Au1 Ca2 Sn1 in #123 / r²SCAN / ħω_p: 4.36 eV / √⟨v_F²⟩: 6.74 ×10⁵ m/s / ρ·λ: 19.4 ×10⁻¹⁶ Ω m² / minimum plasma energy ħω_p: 3.29 eV / highest plasma frequency ω_p in any direction: 5.95 eV / ρλ along the most favorable axis: 12.1 ×10⁻¹⁶ Ω m²